Simulation summary

formula; symmetry; case; functional; remark; result
tetragonal SrMg30CrO32; P4/mmm; -; r2SCAN+U; -; magnetisation 0.076 T
rhombohedral Ba4Zn2In (10-11) surface; R-3m; slab thickness = 14.6 Å; HSE06; doubtful: it includes the strain energy of another functional's geometry; surface energy 0.42 J/m²
monoclinic Cu2CdSnSSe3; Cm; uniaxial strain ∥ [010]: +2%; r²SCAN; -; lowest optical phonon at the zone centre (negative if imaginary) 50.82 cm⁻¹
monoclinic Co2Te3O8; C2/c; -; r2SCAN+U; -; "elastic constant (C11) 81.3 GPa; elastic constant (C12) 33.7 GPa; elastic constant (C13) 34.2 GPa; elastic constant (C22) 110 GPa; elastic constant (C23) 24.1 GPa; elastic constant (C33) 106 GPa"